First-principles data

compound & symmetry & functional & remark & result \\
\hline
monoclinic LuBiO$_4$ & C2/c & revPBE0+SOC & doubtful & volume of the conventional unit cell (24 atoms) 310.7 Å³ \\
triclinic SrCrTiO$_6$ & P-1 & DFT (r2SCAN) & - & volume of the conventional unit cell (72 atoms) 938.2 Å³ \\
orthorhombic CaLaFe$_2$C$_2$ & Imma & WC & - & volume of the conventional unit cell 387.2 Å³; number of atoms in the cell 24 \\
hexagonal HfAgSi & P-6m2 & mBEEF & - & volume of the conventional unit cell (Z = 1) 49.95 Å³ \\
orthorhombic Ca$_2$Pd$_2$Ag & Immm & DFT (r2SCAN) & - & volume of the conventional unit cell 217.7 Å³; number of atoms in the cell 10; volume per atom 21.77 Å³ \\
orthorhombic Ca$_2$In$_2$O$_5$ & Ima2 & DFT (r2SCAN) & - & volume of the conventional unit cell 510.1 Å³; number of atoms in the cell 36 \\
FrICl2 & R-3m & PET-MAD-S 1.6 (machine-learned potential) & - & volume of the conventional unit cell (hexagonal axes) 423.1 Å³; number of atoms in the cell 12; volume per atom 35.26 Å³ \\
NiAs-type PtSb & - & HISS+SOC & - & volume of the conventional unit cell (Z = 2) 81.05 Å³ \\
tetragonal Mn$_4$Si$_7$ & P-4c2 & TM & doubtful: the cell isn't fully relaxed & volume of the conventional unit cell 506.3 Å³; number of formula units Z 4 \\
tetragonal ordered GeTe$_{0.5}$S$_{0.5}$ & P4/mmm & rev-vdW-DF2 & - & volume of the conventional unit cell (4 atoms) 97.62 Å³ \\
monoclinic K$_3$Pb$_2$NpS$_6$ & C2/m & r2SCAN+rVV10 & - & volume of the conventional unit cell (24 atoms) 652.3 Å³ \\
zinc blende SiGe & F-43m & DFT (r2SCAN) & - & volume of the conventional unit cell 170.4 Å³; number of formula units Z 4 \\
monoclinic Ti$_3$Mo$_2$C$_5$ & C2/m & r2SCAN+SOC & - & volume of the conventional unit cell (Z = 2) 202.6 Å³ \\
Ca2IrZn6 & P-3m1 & DFT (r2SCAN) & - & volume of the conventional unit cell (9 atoms) 159.5 Å³; volume per atom 17.72 Å³ \\
orthorhombic PbLaAgSeTe$_2$ & Cmcm & DFT-PBEsol & - & volume of the conventional unit cell (Z = 4) 691.1 Å³; volume per atom 28.80 Å³ \\
hexagonal ordered Ge$_{0.5}$Si$_{0.5}$O$_2$ & P6$_3$mc & MACE-MPA-0 (machine-learned potential) & - & volume of the conventional unit cell 230.4 Å³; number of atoms in the cell 12 \\
rhombohedral YAuS$_2$ & R-3m & DFT (r2SCAN) & - & volume of the conventional unit cell (hexagonal axes, 12 atoms) 320.2 Å³ \\
BaPtP2 & P2/m & DFT-PBEsol & - & volume of the conventional unit cell (4 atoms) 90.71 Å³ \\
rhombohedral CaLa$_2$SnO$_6$ & R3 & PBEsol+D3(BJ) & - & volume of the conventional unit cell (hexagonal axes, 30 atoms) 423.8 Å³ \\
rhombohedral Ni$_2$IrPt & R-3m & DFT (r2SCAN) & - & volume of the conventional unit cell (hexagonal axes) 156.0 Å³; number of atoms in the cell 12 \\
L10 iron platinum & P4/mmm & DFT (r2SCAN) & - & volume of the conventional unit cell 28.01 Å³; number of formula units Z 1 \\
rutile zinc fluoride & - & PET-OMat-S (machine-learned potential) & - & volume of the conventional unit cell (Z = 2) 73.38 Å³ \\
tetragonal PtPdSi$_2$ & P4/mmm & DFT-PBEsol & - & volume of the conventional unit cell 55.94 Å³; number of formula units Z 1 \\
trigonal TiSnTe$_4$ & P3m1 & rVV10 & - & volume of the conventional unit cell (Z = 1) 187.1 Å³ \\
tetragonal aluminum nitride & P4$_2$/mnm & PET-MAD-S 1.6+D3(BJ) (machine-learned potential) & - & volume of the conventional unit cell (Z = 4) 85.74 Å³; volume per atom 10.72 Å³ \\
rhombohedral SrCa$_2$Ni$_9$ & R-3m & DFT (r2SCAN) & - & volume of the conventional unit cell (hexagonal axes, 36 atoms) 524.9 Å³ \\
cubic NbPtIn & F-43m & DFT (r2SCAN) & - & volume of the conventional unit cell (12 atoms) 242.9 Å³ \\
wurtzite HgTe & P63mc & Stillinger-Weber (force field) & - & volume of the conventional unit cell (4 atoms) 134.8 Å³ \\
Ge3 S1 Se1 Te1 & Cm & DFT-PBE & - & volume of the conventional unit cell (12 atoms) 293.2 Å³ \\
cubic Ru$_2$GaAl & Fm-3m & DFT (r2SCAN) & - & volume of the conventional unit cell 213.8 Å³; number of formula units Z 4 \\
Cd2SnZnO4 & P4mm & MACE-MPA-0 (machine-learned potential) & doubtful: it relaxed to a cell whose proportions differ from the given one's by over 8% & volume of the conventional unit cell 113.9 Å³; number of formula units Z 1 \\
2H-SnS2 & P-3m1 & OFR2 & - & volume of the conventional unit cell (3 atoms) 70.62 Å³ \\